{"formula": "Hf7TiCo4Au4", "sg": "Cm", "xc": "PBEsol", "conventional cell volume [Å³]": 544.7, "number of formula units Z": 2}
{"formula": "Ga5P4As", "sg": "Imm2", "xc": "SevenNet-l3i5 (machine-learned potential)", "unit cell volume (20 atoms) [Å³]": 426.5}
{"formula": "CdSnPAs", "sg": "I212121", "xc": "PET-MAD-S 1.6 (machine-learned potential)", "cell volume V (16 atoms) [Å³]": 430.2, "volume per atom [Å³]": 26.89}
{"formula": "GeIn2Te4", "sg": "R-3m", "xc": "rVV10", "volume of the unit cell (hexagonal axes) [Å³]": 660.3, "number of formula units Z": 3, "volume per atom [Å³]": 31.44}